We ran HSE06 on Ag2 Ga1 In1 S4 (space group I-4) and found that its unit cell volume is 372.3 Å³ and its number of formula units Z is 2.
We ran r2SCAN+SOC on CdSn3Te4 (space group P4/mmm) and found that its conventional cell volume is 249.7 Å³, its number of formula units Z is 1 and its volume per atom is 31.21 Å³.
We ran PET-OMAD-S (machine-learned potential) on In1 O1 Sc3 (space group Pm-3m) and found that its unit cell volume is 84.63 Å³ and its number of atoms in the cell is 5.
When Pb2MnTeO6 (space group Fm-3m) is calculated with r2SCAN+U, the unit-cell volume (Z = 4) is 531.2 Å³.
We ran r2SCAN+U on Co1 O1 (space group Pbca) and found that its conventional cell volume is 200.3 Å³ and its number of atoms in the cell is 16.
We ran r²SCAN on Co4 Ir8 Mo3 Ta1 (space group Cm) and found that its conventional cell volume (Z = 2) is 434.9 Å³.
We ran r2SCAN+rVV10 on Mg1 Se1 Te1 Zn1 (space group R3m) and found that its cell volume V (hexagonal axes, 12 atoms) is 327.5 Å³ and its volume per atom is 27.29 Å³.
When MgNd2Cu2 (space group P4/mbm) is calculated with GGA-PBEsol, the cell volume is 222.1 Å³, the number of formula units Z is 2 and the volume per atom is 22.21 Å³.
We ran RPBE on CsCl-type CaTl (space group Pm-3m) and found that its volume of the unit cell (Z = 1) is 62.14 Å³.
When Ga6 La1 Ni1 (space group P4/mmm) is calculated with r²SCAN, the volume of the conventional unit cell is 143.8 Å³ and the number of formula units Z is 1.
When Sr2Cu2NpS5 (space group C2/m) is calculated with r²SCAN, the unit cell volume (20 atoms) is 434.0 Å³ and the volume per atom is 21.70 Å³.
We ran SCAN on Au (space group Im-3m) and found that its cell volume is 34.23 Å³, its number of atoms in the cell is 2 and its volume per atom is 17.12 Å³.
When ordered GaP0.4As0.6 (space group I-4m2) is calculated with PET-MAD-S 1.6 (machine-learned potential), the volume of the unit cell is 435.1 Å³ and the number of atoms in the cell is 20.
When C4H12Br6O4Ta2 (space group P-1) is calculated with rVV10, the unit cell volume is 410.2 Å³ and the number of atoms in the cell is 28.
We ran r²SCAN on A15 Nb3Pt and found that its unit cell volume is 138.0 Å³ and its number of atoms in the cell is 8.
When MgZn2Te3 (space group Imm2) is calculated with r2SCAN+D3(BJ)-ATM, the unit cell volume is 358.1 Å³, the number of atoms in the cell is 12 and the volume per atom is 29.84 Å³.
When L12 Pd3Pb is calculated with vdW-DF3-opt2, the cell volume is 67.64 Å³ and the number of atoms in the cell is 4.
We ran MACE-MPA-0 (machine-learned potential) on Np1 O1 Se1 (space group P4/nmm) and found that its cell volume V (Z = 2) is 104.7 Å³.
We ran PET-OMAD-S (machine-learned potential) on B2Al2PSb2As (space group C2) and found that its unit-cell volume (16 atoms) is 313.9 Å³.
We ran r2SCAN+rVV10 on Fe2 La5 Te2 (space group Cmce) and found that its unit cell volume is 1085 Å³ and its number of atoms in the cell is 36.
When FeCoNi2 (space group F-43m) is calculated with MACE-MPA-0 (machine-learned potential), the unit cell volume (Z = 4) is 181.3 Å³.
When Lu3 Pd4 Zr4 (space group I4/mmm) is calculated with r²SCAN, the cell volume V is 462.4 Å³ and the number of atoms in the cell is 22.
When Fr2 Sb3 (space group Fmmm) is calculated with r²SCAN, the unit cell volume is 2088 Å³ and the number of atoms in the cell is 40.
When Ga1 P1 is calculated with PET-OMAD-S (machine-learned potential), the cell volume V is 160.8 Å³ and the number of formula units Z is 4.